r2SCAN gives La3PtO7 (space group No. 63) (remark: without LO-TO splitting) an ω_max(Γ) of 598 1/cm.
AM05 gives MgTi3Fe4 (space group No. 166) a magnetic moment per atom of 0.21 Bohr magnetons per atom.
r2SCAN predicts that Sn4GeSi3 (space group No. 215) has a magnetic moment per atom of 0.00 Bohr magnetons per atom.
r2SCAN gives Ce3ZnS6 (space group No. 36) a mean Bader atomic volume of cerium of 19.6 Å³, a mean Bader atomic volume of zinc of 13.8 Å³ and a mean Bader atomic volume of sulfur of 28.6 Å³.
r²SCAN with HSE06 band edges gives substitutional selenium on the bromine site in Li2MgBr4 (space group No. 65) (4j, frac. coords. 0 0.26 0.5) a transition level ε(+3/+1) measured from the VBM of 0.83 eV, a transition level ε(+3/+1) measured down from the CBM of 4.97 eV, a transition level ε(+1/0) measured from the VBM of 1.39 eV, a donor ionization energy (+1/0) of 4.42 eV, an acceptor ionization energy (0/-1) of 1.97 eV and a transition level ε(0/-1) measured down from the CBM of 3.83 eV.
r2SCAN gives KBaB5O9 (space group No. 14) a compression modulus of 36 GPa.
r2SCAN gives Sc5NiTe2 (space group No. 55) a magnetic moment per atom of 0.00 Bohr magnetons per atom.
r2SCAN predicts that EuPtIn4 (space group Cmcm) has a magnitude of the spin contribution to the europium magnetic moment in the presence of SOC of 6.80 μB.
r²SCAN+rVV10 gives a film of AgInTe2 (001) on Ca3SnO (100) a work of interfacial separation of 1.37 J/m^2, a shortest nearest-neighbor distance across the interface of 2.89 angstrom and an interfacial dipole energy of 2.72 eV.
r²SCAN + SOC gives YNi6Pd6 (space group No. 71) a spin magnetization of 0.35 T.
r²SCAN with HSE06's shift predicts that a-(Al2O3)0.673(P2O5)0.145(SiO2)0.182 (remark: a learned potential made the glass) has a computed Tauc gap of 6.246 eV and a RI at 633 nm of 1.610.
r2SCAN predicts that SrIrO3 (space group No. 167) has a Curie temperature of 275 K, a mean-field critical temperature of 433 K, a paramagnetic Curie temperature θ_p of 433 K and a spin-wave bandwidth of 628 meV.